DFT results

Formula  Space group  System  Functional  Remark  Result
Ni<sub>2</sub>La<sub>3</sub>B<sub>2</sub>N<sub>3</sub>  I4/mmm  -  r2SCAN  -  bulk modulus B 153 GPa
Au<sub>4</sub>MnMg<sub>3</sub>  P4/mmm  -  r2SCAN  -  closest Mn–Au contact distance 2.78 Å; closest Mg–Au contact distance 2.83 Å
Sr2Au3Ga4Ge  P-4m2  -  r2SCAN  -  resistivity × MFP, worst axis 35.5 ×10⁻¹⁶ Ω m²
Sc3SnN  Cmmm  -  r2SCAN  -  volume-specific absorption cross-section σ<sub>abs</sub>/V of a small sphere in H₂O (400–700 nm) 15 μm²/μm³; volume-specific absorption cross-section σ<sub>abs</sub>/V of a small sphere in H₂O (700–1350 nm) 6.5 μm²/μm³
LiSr<sub>2</sub>AlC<sub>4</sub>N<sub>8</sub>  C2/c  -  r2SCAN  -  first-order pressure coefficient of the electronic gap 36.6 meV/GPa; computed dE_g/d ln V -1.85 eV; hydrostatic bulk modulus 50.4 GPa
Zn<sub>3</sub>Ag<sub>6</sub>F<sub>14</sub>  P3  -  r2SCAN  -  net magnetic moment μ 0.00 μB per atom
BiI<sub>3</sub>  P-31m  I self-interstitial  r²SCAN+rVV10 with HSE06 band edges  -  emission linewidth at room temperature for hole capture by the -1 charge state 0.41 eV
Y<sub>8</sub>CAs<sub>3</sub>Te<sub>4</sub>  R-3m  -  r²SCAN+rVV10  -  modulus of rigidity 51.4 GPa; Young's modulus of elasticity 127 GPa; Poisson's ratio σ 0.23; ρ<sub>calc</sub> 5.92 g cm⁻³; hydrostatic bulk modulus 78.5 GPa; universal elastic anisotropy index 0.55
orthorhombic SrGa<sub>2</sub>Te<sub>4</sub>(010)/trigonal La<sub>2</sub>O<sub>2</sub>Se(0001) heterointerface  -  -  r²SCAN+rVV10 with HSE06 band edges  -  valence band step from La<sub>2</sub>O<sub>2</sub>Se to SrGa<sub>2</sub>Te<sub>4</sub> 0.412 eV; conduction band step from La<sub>2</sub>O<sub>2</sub>Se to SrGa<sub>2</sub>Te<sub>4</sub> -2.00 eV
PaS<sub>2</sub>O<sub>8</sub>Cl  P-3m1  -  HSE06  -  computed energy gap 3.20 eV
gamma-AlTi  -  -  PBEsol  -  lowest optical-branch frequency at the BZ center (negative for an imaginary mode) 306.4 cm⁻¹
ZnAuLa<sub>2</sub>Si<sub>2</sub>  P-6m2  -  r2SCAN  -  net magnetic moment μ 0.05 μB per atom
PdK<sub>2</sub>TeS  Imm2  -  r²SCAN+rVV10  -  electron effective mass along a 0.32 m_e; m<sub>e</sub>* along c 0.45 m_e; electron effective mass along [010] 15 m_e
half-Heusler SnPdTi  -  -  r2SCAN  -  largest phonon frequency in the Brillouin zone 250 cm⁻¹; ω<sub>LO</sub>,max at Γ 243 cm⁻¹; average phonon frequency 170 cm⁻¹; equivalent Debye temperature for the first phonon frequency moment 326 K; width of the widest forbidden frequency range between phonon bands 24 cm⁻¹; vibrational zero-point energy 31.6 meV per atom
LiMnVF6  P321  -  r²SCAN+U  -  largest phonon frequency in the Brillouin zone 619 cm⁻¹; ω<sub>LO</sub>,max at Γ 619 cm⁻¹; average phonon frequency 289 cm⁻¹; equivalent Debye temperature for the first phonon frequency moment 554 K; width of the widest forbidden frequency range between phonon bands 0 cm⁻¹; vibrational zero-point energy 53.7 meV per atom
ThSO<sub>7</sub>Te  P2<sub>1</sub>/c  -  r²SCAN+rVV10  -  energy above the convex hull 0.0 meV per atom; E<sub>coh</sub> per atom 5.46 eV/atom; ρ<sub>calc</sub> 6.12 g cm⁻³; E<sub>form</sub> (SOC) -2.268 eV/atom
NaCo2F6  C2/m  -  r²SCAN+U shifted to the HSE06 gap  -  high-frequency relative permittivity 7.67; index of refraction n for 589 nm light 1.45; optical birefringence (λ → ∞) 2.731; birefringence Δn at 589 nm 0.425; direct absorption edge (α = 1 μm⁻¹) 0.46 eV; computed absorption edge offset above E<sub>g</sub> 0.03 eV
AgZnVO4  I-4  -  RPA@r²SCAN  -  formation energy per atom -1.69 eV/atom
Mo8P5  Pm  -  r2SCAN  -  bulk modulus B 244 GPa
AlCu<sub>4</sub>Ti  Cmmm  -  r2SCAN  -  resistivity × MFP, worst axis 24.5 ×10⁻¹⁶ Ω m²
a-Si<sub>0.31</sub>C<sub>0.43</sub>H<sub>0.26</sub> (2.373 g/cc)  -  -  r²SCAN+rVV10  a learned potential made the glass  phonon heat capacity C<sub>v</sub>(100 K) in the harmonic approximation 0.173 J/(g K); phonon heat capacity C<sub>v</sub>(150 K) in the harmonic approximation 0.346 J/(g K); phonon heat capacity C<sub>v</sub>(200 K) in the harmonic approximation 0.521 J/(g K); phonon heat capacity C<sub>v</sub>(250 K) in the harmonic approximation 0.684 J/(g K); phonon heat capacity C<sub>v</sub>(300 K) in the harmonic approximation 0.827 J/(g K); phonon heat capacity C<sub>v</sub>(400 K) in the harmonic approximation 1.05 J/(g K)
InHg<sub>2</sub>CuS<sub>4</sub>  Pmn2<sub>1</sub>  F-on-S substitution, site 2a at 0 0.16 0.65, in the growth that favours it most  r²SCAN with HSE06 band edges  -  ΔH<sub>f</sub> (E<sub>F</sub> = E<sub>VBM</sub> + E<sub>g</sub>/2) 0.60 eV
Rh<sub>3</sub>Ti<sub>2</sub>  I4/mmm  -  r2SCAN  -  ε<sub>1</sub> at 633 nm 12; ε″(633 nm) 18
SmCuSi  P63/mmc  (10-10) surface, ending in 2 Sm over CuSi and, on the other side, ending in CuSi over CuSi  r2SCAN  -  surface energy averaged over both terminations 1.86 J/m^2; average tensile surface stress (τ<sub>11</sub> + τ<sub>22</sub>)/2 1.1 N/m
Na<sub>1.5</sub>Li<sub>1.5</sub>InF<sub>6</sub> garnet  -  -  HSE06  -  computed direct gap E<sub>g</sub>^dir 7.66 eV; computed electronic band gap E<sub>g</sub> with SOC included 7.66 eV
Au<sub>3</sub>SbS<sub>3</sub>  R3c  S vacancy  HSE06  further charges may be stable  (+2/0) charge transition level above the VBM 0.39 eV; (+2/0) charge transition level below the CBM 1.62 eV; (0/-2) charge transition level above the VBM 1.61 eV; (0/-2) charge transition level below the CBM 0.40 eV
RbIF<sub>6</sub>  R-3m  -  PBEsol  -  lowest optical-branch frequency at the BZ center (negative for an imaginary mode) -32.69 cm⁻¹; average high-frequency dielectric constant 2.308; mean long-wavelength refractive index 1.519; birefringence (n<sub>e</sub> − n<sub>o</sub>) 0.030
Mo3Mn2GaN  Fd-3m  -  revTPSS  -  formation energy per atom -0.27 eV/atom
Mg2NiGa6  C2/m  -  r2SCAN  -  ε<sub>2</sub>^inter(0.5 eV) 92; ε<sub>2</sub>^inter(0.75 eV) 73; ε<sub>2</sub>^inter(1 eV) 55; ε<sub>2</sub>^inter(1.25 eV) 48; ε<sub>2</sub>^inter(1.5 eV) 40; ε<sub>2</sub>^inter(2 eV) 30
MnSb<sub>2</sub>Se<sub>4</sub>  C2/m  -  r²SCAN+rVV10  -  bulk modulus B 29 GPa
ordered GeS<sub>0.5</sub>Se<sub>1.5</sub>  Cm  -3.6% biaxial strain in the (001) plane, other dimensions held  HSE06+D3(BJ)  -  computed energy gap 1.57 eV
cubic Fe(110) with an orthorhombic ScAlN<sub>2</sub>(110) overlayer  -  -  r²SCAN+rVV10  an idealized interface; this method failed its lab check  frozen-ion A/C of the interface -1.5 m²/F; interface contribution to EOT (frozen ions) -0.5 Å